First-principles data

According to r²SCAN+rVV10, MnS2 (space group P-3m1) has an energy separation to the next valence band of the same spin of 0.00 eV.
According to r²SCAN+rVV10, monoclinic BaAg2SiTe2S2 (space group C2) has a hole band mass in a direction inclined at 18° to [001] of 0.34 mₑ, a hole effective mass along the b axis of 0.37 mₑ and a hole mass 18° off the bc-plane normal of 0.48 mₑ.
According to HSE06, K on Sn's site next to a vacancy of Sn in α-SnO (space group P4/nmm) has a total magnetisation (charge state -3) of 0 μ_B.
At the r²SCAN+U level, olivine nickel(III) phosphate (at 600 K) shows a lattice thermal conductivity along the a axis of 3.4 W/(m K), a lattice contribution to the b-axis thermal conductivity of 3.7 W/(m K) and a lattice part of the thermal conductivity along c of 3.7 W/(m K).
At the r²SCAN level, orthorhombic Cs2SnBrCl3I2 (space group Amm2) shows a me* of 0.44 mₑ.
According to r²SCAN, orthorhombic MnNi (space group Imma) has a spin polarization of the current (negative for minority spin) of 0.00 %, a minimum plasma frequency over all directions of 1.27 eV, a maximum plasma frequency over all directions of 3.17 eV, a ρ × λ of 25.4 10⁻¹⁶ Ω m², a minimum ρλ over the transport axes of 16.8 10⁻¹⁶ Ω m² and a ρλ figure of merit along the least favorable axis of 68.6 10⁻¹⁶ Ω m².
According to r²SCAN, a (101) slab of tetragonal YFe2Ge2 (space group I4/mmm) (outermost layer a half-occupied layer of Y, subsurface Fe) has an outward relaxation of surface Y atoms relative to the slab center of -0.31 Å.
According to PET-MAD-S 1.6 (machine-learned potential), cubic Mg4LaY (space group F-43m) (-3% biaxial strain in the (110) plane) has a cell volume per atom of 25.9 Å³/atom.
According to r²SCAN, trigonal Ni2Ga2Sb (space group P3m1) has a calculated band gap of 0.00 eV.
At the r²SCAN level, Au4In2SnBi (space group Fmmm) shows an electric field gradient (EFG) Vzz at bismuth nuclei of -8.05 ×10²¹ V/m², an EFG asymmetry (Bi) of 0.41, a magnitude of CQ(Bi) of 82.1 MHz and a highest zero-field quadrupole resonance frequency of the Bi nuclei of 13.5 MHz.
According to r²SCAN, SrHfSi2O7 (space group C2) (remark: signs depend on the cell's orientation) has an ionic contribution to the electro-optic coefficient r41 of 1.66 pm/V, an ionic contribution to the electro-optic coefficient r43 of -1.37 pm/V, an ionic contribution to the electro-optic coefficient r32 of -1.09 pm/V, an ionic contribution to the electro-optic coefficient r22 of 0.43 pm/V, an ionic contribution to the electro-optic coefficient r52 of 0.38 pm/V and an ionic contribution to the electro-optic coefficient r63 of 0.22 pm/V.
At the r²SCAN+rVV10 level, rhombohedral LuH2Br (space group R-3m) shows a hole effective mass in the ab plane of 0.17 mₑ and a hole effective mass along c of 17 mₑ.
According to SCAN, PtPdV6Si2Ge2 (space group Pm) (remark: doubtful: it includes the strain energy of another functional's geometry) has a heat of formation of -0.42 eV/atom.
According to r²SCAN, tetragonal ZrPd15In4 (space group P4/mmm) has a heat of formation of -0.56 eV/atom.
At the r²SCAN level, triclinic Er2(C2O4)(HPO3)2·4H2O (space group P-1) shows an rms displacement u_rms of Er along [100] at T = 298 K of 0.074 Å, an rms displacement of Er along the b axis at 298 K of 0.074 Å, a 298 K rms displacement ⟨u_c²⟩^(1/2) of erbium atoms of 0.091 Å, an rms displacement u_rms of H along [100] at T = 298 K of 0.196 Å, an rms displacement of H along the b axis at 298 K of 0.203 Å and a 298 K rms displacement ⟨u_c²⟩^(1/2) of hydrogen atoms of 0.166 Å.
At the r²SCAN+U+rVV10 level, monoclinic TlBiCuCl6 (space group C2) shows an electric field gradient (EFG) Vzz at copper nuclei of -15.2 ×10²¹ V/m², an EFG asymmetry (Cu) of 0.02, a magnitude of CQ(Cu) of 81.1 MHz and a highest zero-field quadrupole resonance frequency of the Cu nuclei of 40.5 MHz.